Simulation summary

tetragonal ClFK₂ (space group P4/mmm, no. 123) / LAK (remark: doubtful: it includes the strain energy of another functional's geometry) / E_mix (ref. KCl and KF, both Fm3̄m) 127.2 meV per atom